DFT (r2SCAN) gives CrCo2Ni9 intermetallic (P4/mmm) an on-site magnetic moment m_Cr of 2.66 μ_B and an on-site magnetic moment m_Co of 2.07 μ_B.
DFT (r2SCAN) predicts that Sb1 Sc5 Si2 (I4/mcm) has an on-site magnetic moment m_Sb of -0.05 μ_B.
r2SCAN+rVV10 predicts that C5H10CuO6 (P21) has an on-site magnetic moment m_Cu of 0.69 μ_B.
DFT (r2SCAN) gives Ti4Fe3Cu intermetallic (P4/mmm) an on-site magnetic moment m_Cu of -0.06 μ_B.